CoGa (space group C2/m) by r2SCAN meta-GGA (remark: metallic, and in good metals electrons carry most of the heat) => bulk over shear modulus 2.19, longitudinal sound speed 5.30 km/s, transverse sound speed 2.82 km/s, mean sound speed 3.15 km/s, Debye temperature 411 K, minimum lattice thermal conductivity 1.2 W/(m K)